First-principles data

With rev-vdW-DF2, we obtain for HoHBr2 in P63/mmc (remark: 4f levels left out) a single-layer E_vac − E_VBM (E_vac − E_F for a metal) of 6.91 eV, a theoretical difference between the minimum direct gap and the fundamental band gap of the freestanding monolayer of 0.11 eV, a theoretical E_g(monolayer) − E_g(bulk) of 0.41 eV and a vacuum level difference across the freestanding monolayer of 0.00 eV.

With rev-vdW-DF2, we obtain for rhombohedral YHBr in R-3m, rhombohedral a single-layer E_vac − E_VBM (E_vac − E_F for a metal) of 3.54 eV, a vacuum level difference across the freestanding monolayer of 0.00 eV, a theoretical E_g(monolayer) − E_g(bulk) of 0.00 eV and a total magnetic moment per area of an isolated single layer of 0 μB per nm².

With rev-vdW-DF2, we obtain for α-titanium nitride iodide in Pmmn, orthorhombic a single-layer E_vac − E_VBM (E_vac − E_F for a metal) of 5.49 eV, a vacuum level difference across the freestanding monolayer of 0.00 eV, a theoretical E_g(monolayer) − E_g(bulk) of 0.00 eV and a total magnetic moment per area of an isolated single layer of 0 μB per nm².